{"formula": "Ba3Sr3Sb2P4", "sg": "P-62m", "xc": "r²SCAN+rVV10", "elastic constant (C11) [GPa]": 66.5, "elastic constant (C12) [GPa]": 30.0, "elastic constant (C13) [GPa]": 25.6, "elastic constant (C33) [GPa]": 71.8, "elastic constant (C44) [GPa]": 24.5}
{"formula": "monoclinic rubidium tantalate", "case": "C_O defect, Wyckoff position 4i (0.12, 0, 0.45), at the chemical potential limit that most favours the defect", "xc": "r²SCAN with HSE06 band edges", "formation energy with Fermi level in mid gap [eV]": 3.38}
{"formula": "Ag3SeF2", "sg": "Immm", "xc": "r2SCAN", "shear modulus [GPa]": 9.0, "Young's modulus [GPa]": 25.8, "Poisson ratio": 0.44, "density [g/cm³]": 7.28, "hydrostatic bulk modulus [GPa]": 70.5, "universal anisotropy index": 4.9}
{"formula": "Mg3IrPd2", "sg": "Cmmm", "xc": "r2SCAN", "states at the Fermi level [per eV per atom]": 0.23}
{"formula": "La2AgAlSe5", "sg": "Cmc21", "xc": "r²SCAN+rVV10", "energy above hull [meV/atom]": 32, "cohesive energy [eV/atom]": 4.81, "density [g/cm³]": 6.04}
{"formula": "Sr2Sb2O5", "sg": "P21/m", "xc": "HSE06", "magnetic moment [μB per atom]": 0.00}
{"formula": "Rb2ZnSnS4", "sg": "I-4", "xc": "HSE06", "computed least direct gap [eV]": 3.10, "computed band gap with spin-orbit coupling [eV]": 3.09, "density [g/cm³]": 3.45, "energy above competing phases [meV/atom]": 35}
{"formula": "La3MnS6", "sg": "Cmc21", "xc": "r²SCAN+rVV10", "band centre from the Fermi level (filled shells, S 3p) [eV]": -2.24}
{"formula": "CoPt2Ni5", "sg": "I4/mmm", "case": "[001] axis strained uniaxially by +1.5%", "xc": "WC", "density of states within about 0.2 eV of the Fermi level [states/eV per atom]": 1.355, "spin polarisation near the Fermi level [%]": -70.13, "largest spin moment on one atom [μB]": 1.875}
{"formula": "LiTiNO", "sg": "Pmmn", "xc": "r2SCAN", "remark": "doubtful", "hole mass (harmonic mean over directions) [m_e]": 0.374}
{"formula": "Hf2TiN2", "sg": "R-3m", "xc": "r2SCAN", "density of states within about 0.2 eV of the Fermi level [states/eV per atom]": 0.399, "Drude plasma energy (mean over directions) [eV]": 2.701, "Drude plasma energy (in the basal plane) [eV]": 2.324, "Drude plasma energy (along c) [eV]": 3.330, "resistivity times mean free path, ρλ (mean over directions) [10⁻¹⁶ Ω m²]": 25.52, "resistivity times mean free path, ρλ (in the basal plane) [10⁻¹⁶ Ω m²]": 31.41}
{"formula": "K2Fe2Si2O7(O2)", "sg": "P-1", "xc": "r2SCAN", "bulk modulus [GPa]": 32}